First-principles data

CsRb3Pd2H8 (P-4) (at 2 GPa) was studied in HSE06+BSE, where its lowest bright exciton energy equals 3.366 eV.